{"compound": "rhombohedral As4Te3", "space_group": "R-3m, rhombohedral", "method": "r²SCAN+rVV10", "unscreened plasma frequency [eV]": 0.97, "√⟨v_F²⟩ [×10⁵ m/s]": 4.16, "resistivity–mean free path product (ρλ) [×10⁻¹⁶ Ω m²]": 235, "lowest Drude plasma frequency [eV]": 0.60, "largest principal plasma frequency [eV]": 1.11, "product of resistivity and electron mean free path along the most favourable axis [×10⁻¹⁶ Ω m²]": 183}